crystal; symmetry; method; result
InAlPAs; I212121, No. 24; GGA-PBEsol; "cell volume V 391.2 Å³; number of formula units Z 4; volume per atom 24.45 Å³"
CoSnF7 (cobalt tin fluoride); C2221, No. 20; r2SCAN+U+rVV10; "unit cell volume 437.0 Å³; number of formula units Z 4"